Calculated properties

crystal  space group  system  method  remark  result
K₄H₃Br  P3̄m1  -  r²SCAN+rVV10  -  effective mass of holes in the a–b plane 6.6 m0; hole effective mass along the c axis 12 m0
AlAg₁₁Ca  C2/m  -  r²SCAN  -  cell volume per atom 19 Å³ per atom
Cs2PtH6  Fm-3m  -  r²SCAN  -  frequency of the strongest IR mode 1709 cm^-1; integrated molar absorption coefficient of the strongest IR band 5968 km/mol; total IR intensity 6198 km/mol; highest polar longitudinal optical phonon frequency 1770 cm^-1
Au₃YCa  Cmcm  -  r²SCAN  -  Im ε_inter at ħω = 3 eV 5.9; Im ε_inter at ħω = 5 eV 6.1
CuIr₃Y₂P₄  P4̄m2  -  r²SCAN  -  E_form -1.0 eV/atom
Be₃CdHgSe₅  P2₁  -  DD-r²SCANH with spin-orbit coupling  -  theoretical band gap Eg 3.0 eV
AlYCO  P6₃mc  -  PBEsol  -  lowest zone-centre optic mode frequency (negative when imaginary) 101.5 cm^-1; one-third of the trace of the high-frequency dielectric tensor 7.596; optical absorption threshold at 10 per micron 2.429 eV; R(589 nm) 30.00 %; real part of the complex refractive index at 589 nm 3.422; absorption index k at 589 nm 0.044
RhSbAs  P21/c  pair: As Sb  PET-MAD scaled to r²SCAN, in a cluster expansion on structures that the potential relaxed and DFT didn't  or higher  temperature of complete disorder from a cluster expansion fitted to a machine-learned potential and scaled to DFT 4000 K